DFT results

We ran PET-MAD-S 1.6 (machine-learned potential) on LiAgSe in P6<sub>3</sub>/mmc (remark: without LO-TO splitting) and found that its top zone-centre optical mode is 292 cm⁻¹.